Calculated properties

1. K2CoO3 [Cmcm, #63]: r2SCAN+U electron DOS mass m_de 9.2 m_0, effective conduction band density of states (300 K) 7e+20 per cm³, E(next same-spin CB) − E(lowest CB) 0.94 eV, hole eff. mass 7.3 m_0, density of states effective mass of holes 11 m_0, effective density of states in the valence band at room temperature 9.4e+20 per cm³
2. isokite (CaMg(PO4)F): r2SCAN meta-GGA electron DOS mass m_de 0.51 m_0, effective conduction band density of states (300 K) 9.2e+18 per cm³, CB1–CB2 separation 0.92 eV, hole eff. mass 7.0 m_0, density of states effective mass of holes 13 m_0, effective density of states in the valence band at room temperature 1.1e+21 per cm³
3. K3Fe(CN)6 [P21/c]: r2SCAN meta-GGA electron DOS mass m_de 21 m_0, effective conduction band density of states (300 K) 2.5e+21 per cm³, E(next same-spin CB) − E(lowest CB) 0.00 eV, density of states effective mass of holes 23 m_0, effective density of states in the valence band at room temperature 2.8e+21 per cm³, valence-band separation E_v1 − E_v2 within the VBM spin channel 0.00 eV
4. Li4PtHfO6 [C2, #5]: r2SCAN meta-GGA electron DOS mass m_de 5.1 m_0, effective conduction band density of states (300 K) 2.9e+20 per cm³, CB1–CB2 separation 0.17 eV, hole eff. mass 3.3 m_0, density of states effective mass of holes 4.5 m_0, effective density of states in the valence band at room temperature 2.4e+20 per cm³
5. Sr4As2O [P21/m, #11]: r2SCAN+rVV10 electron DOS mass m_de 0.21 m_0, effective conduction band density of states (300 K) 2.4e+18 per cm³, CB1–CB2 separation 0.43 eV, hole eff. mass 0.56 m_0, density of states effective mass of holes 1.5 m_0, effective density of states in the valence band at room temperature 4.7e+19 per cm³
6. Rb2FeI4 [P21, #4]: r2SCAN+U+rVV10 electron DOS mass m_de 22 m_0, effective conduction band density of states (300 K) 2.7e+21 per cm³, E(next same-spin CB) − E(lowest CB) 0.19 eV, hole eff. mass 4.5 m_0, density of states effective mass of holes 5.2 m_0, effective density of states in the valence band at room temperature 3e+20 per cm³
7. Sr2ZnAsP [P21/m, #11]: r2SCAN+rVV10 electron DOS mass m_de 1.8 m_0, effective conduction band density of states (300 K) 6.3e+19 per cm³, CB1–CB2 separation 0.00 eV, hole eff. mass 0.27 m_0, density of states effective mass of holes 0.47 m_0, effective density of states in the valence band at room temperature 8e+18 per cm³
8. ordered Mg0.5Hg0.5Se [R3m, #160]: r2SCAN+rVV10 electron DOS mass m_de 0.084 m_0, effective conduction band density of states (300 K) 6.1e+17 per cm³, CB1–CB2 separation 2.53 eV, hole eff. mass 0.68 m_0, density of states effective mass of holes 1.7 m_0, effective density of states in the valence band at room temperature 5.4e+19 per cm³
9. CaInMo2O8 [I-4, #82]: r2SCAN+U electron DOS mass m_de 11 m_0, effective conduction band density of states (300 K) 8.8e+20 per cm³, E(next same-spin CB) − E(lowest CB) 0.00 eV, hole eff. mass 4.3 m_0, density of states effective mass of holes 6.7 m_0, effective density of states in the valence band at room temperature 4.3e+20 per cm³
10. C34H42Cl2N2 [P-1, #2]: r2SCAN+rVV10 electron DOS mass m_de 8.0 m_0, effective conduction band density of states (300 K) 5.7e+20 per cm³, CB1–CB2 separation 0.06 eV, density of states effective mass of holes 19 m_0, effective density of states in the valence band at room temperature 2.1e+21 per cm³, E(VB) − E(VB−1) 0.15 eV
11. Li3CuO3 [P42/mnm, #136]: r2SCAN meta-GGA electron DOS mass m_de 2.9 m_0, effective conduction band density of states (300 K) 1.2e+20 per cm³, CB1–CB2 separation 0.00 eV, hole eff. mass 9.6 m_0, density of states effective mass of holes 19 m_0, effective density of states in the valence band at room temperature 2.1e+21 per cm³
12. Cu2U3S7 [P63, #173]: r2SCAN meta-GGA electron DOS mass m_de 6.0 m_0, effective conduction band density of states (300 K) 3.7e+20 per cm³, E(next same-spin CB) − E(lowest CB) 0.00 eV, E_CBM(opposite spin) − E_CBM 0.68 eV, hole eff. mass 2.6 m_0, density of states effective mass of holes 2.3 m_0